* SnMe3(NEt2), 250 °C: B3LYP-D3(BJ) saddle energies with OrbMol vibrations in transition-state theory log10 of the selectivity toward oxide 8.70